DFT results

Rb4Au2O (space group I4/mmm) | r2SCAN, quasi-harmonic to first order, at constant pressure, with the electrons' part, if any | heat capacity at constant pressure at 300 K (r2SCAN) 177.1 J/(mol K)
Pd2AuH2 (space group I4/mmm), element: H | PET-OMAD, harmonic (on a structure that the potential relaxed and DFT didn't) | edge ratio ν_high/ν_low of the lowest-lying vibrational band gap predicted by an ML potential (1 for a gapless spectrum) 1.14 | zero-point energy from a machine-learned potential 44.9 meV per atom | MLIP vibrational entropy S_vib at 298 K 151.5 J/(mol K) | harmonic heat capacity at 298 K by a learned potential 107.5 J/(mol K) | hydrogen phonon band centre from a machine-learned interatomic potential 422 cm⁻¹
Ac2Ti2As2O3 (space group I4/mmm) | PBEsol, quasi-harmonic to first order, at constant pressure | isobaric heat capacity Cp at 300 K (PBEsol) 202.5 J/(mol K)
TaRhCo2 (space group P4/mmm) | PBEsol | wavenumber of the lowest-lying optical phonon at the Brillouin zone centre (negative if imaginary) 139.1 cm⁻¹ | average linear thermal expansion coefficient at 300 K 7.694 10⁻⁶/K | thermodynamic Grüneisen parameter γth at 300 K 2.030 | constant-pressure heat capacity at 300 K 96.64 J/(mol K) | absolute entropy at 298.15 K 119.72 J/(mol K)